Calculations on rhombohedral Li7NpO6 (R3) with DFT-HSE06 yield a theoretical smallest direct band-gap energy Eg,dir of 3.31 eV. Calculations on orthorhombic Co2Fe5Pd (Imm2) with DFT-HSE06 yield a DOS within ~0.2 eV of EF of 0.407 states/eV per atom, a spin polarisation near the Fermi level of -47.10 % and a maximum spin magnetic moment on a single atom of 3.244 μ_B. Calculations on Pt2PdAl (P4/mbm) with DFT-HSE06 yield a theoretical band gap of 0.00 eV. With DFT-r2SCAN, we obtain for TbYV2O8 (I-4m2) a number of 2p electrons per oxygen atom in filled states of 4.8 and a mean energy of the filled oxygen 2p states measured from the valence band edge of -1.92 eV. Calculations on tetragonal Mg2ZrFeRh4 (P4/mmm) with DFT-r2SCAN yield a volume of 15.0 Å^3/atom. With DFT-r2SCAN, we obtain for tetragonal La4Fe3In16 (P4/mmm) a number of 5d electrons per lanthanum atom in filled states of 2.4, a DOS-weighted average of E − EF over occupied La 5d states of -2.30 eV, a number of 4f electrons per lanthanum atom in filled states of 0.1, a DOS-weighted average of E − EF over occupied La 4f states of -1.28 eV, a number of 3d electrons per iron atom in filled states of 6.7 and a DOS-weighted average of E − EF over occupied Fe 3d states of -2.70 eV. With DFT-PBEsol, we obtain for hexagonal-diamond Ge (P63/mmc) (biaxially strained by +2.4% in the (11-20) plane, cell otherwise fixed) a lowest q = 0 optical phonon frequency ν_opt (minus sign if imaginary) of 54.70 cm-1. With r²SCAN+rVV10, we obtain for rhombohedral Tl3La3NpS8 (R-3m) a mean Tl Bader volume of 32.2 Å3, a mean La Bader volume of 21.5 Å3, a mean Np Bader volume of 19.2 Å3 and a mean S Bader volume of 32.3 Å3. With DFT-HSE06, we obtain for HfWTi2Si4 (Pm) a volume of 14.9 Å^3/atom. With DFT-r2SCAN, we obtain for tetragonal ordered Mg0.25Hg0.5Cd0.25Se (I-42m) a temperature coefficient of the conduction band edge at room temperature (fixed lattice) of 0.07 meV/K, a zero-point renormalization of the conduction band minimum at fixed lattice parameters of -15 meV and a fixed-lattice ΔE_CBM(300 K) of 7 meV. Calculations on orthorhombic ThRuAl (Pnma) with DFT-r2SCAN yield a number of 3p electrons per aluminum atom in filled states of 1.9 and a DOS-weighted average of E − EF over occupied Al 3p states of -2.81 eV. Calculations on Na2NiCrF7 (Imma) with r²SCAN+U yield a nearest-neighbour Cr–F distance of 1.91 Å, a nearest-neighbour Ni–F distance of 1.96 Å and a nearest-neighbour Na–F distance of 2.21 Å. Calculations on monoclinic Tl2PbPu3O12 (C2) with DFT-r2SCAN yield an electron effective mass m* of 11.00 mₑ. Calculations on hexagonal Zn2TiMoN4 (P63mc) with DFT-r2SCAN yield a total magnetic moment per atom of 0.00 μB per atom. With HSE06 with spin–orbit coupling, we obtain for electron carriers in monoclinic MgMoO4 (C2/c) a highest power factor normalised by the relaxation time at room temperature of 6.5 ×10¹⁰ W/(m K² s), a highest power factor normalised by the relaxation time at 600 K of 15 ×10¹⁰ W/(m K² s) and a highest power factor normalised by the relaxation time at 900 K of 20 ×10¹⁰ W/(m K² s). With DFT-r2SCAN, we obtain for Sc3NiPt2 (P4/mmm) an unscreened Drude plasma energy of 6.73 eV, a smallest principal Drude plasma energy ħω_p of 6.52 eV, a lowest-energy plasmon of 12.35 eV, a quasi-static Q_LSPR (−ε1/ε2) at 633 nm of 0.71, a fraction of incident sunlight absorbed by an opaque specimen of 37 % and a luminous transmittance T_lum for a 10 nm thin film of 53 %.